Formula, Symmetry, Theory, Result
AlTe, "P63/mmc, No. 194", hybrid DFT (HSE06), unit cell volume 197.6 Å³; number of atoms in the cell 8
NaAgS, "Cmcm, No. 63", r2SCAN+rVV10, unit cell volume 243.5 Å³; number of atoms in the cell 12; volume per atom 20.29 Å³
PdAuSn2, P-3m1, LAK, unit cell volume 91.76 Å³; number of formula units Z 1; volume per atom 22.94 Å³
Cr3C2, "Cmcm, No. 63", SevenNet-0 (machine-learned potential), unit cell volume 179.7 Å³; number of formula units Z 4
Ga2TeSe, "Pmma, No. 51", HSE06+D3, unit cell volume 417.4 Å³; number of formula units Z 4; volume per atom 26.09 Å³
RbCuZrS3, "Cmcm, No. 63", r2SCAN0, unit cell volume 543.4 Å³; number of formula units Z 4
BeHgZn2S3Se, "Cm, No. 8", DFT (PBEsol), unit cell volume 320.4 Å³; number of atoms in the cell 16
chalcopyrite CuGaSe2, -, DFT-LDA, unit cell volume (16 atoms) 334.4 Å³; volume per atom 20.90 Å³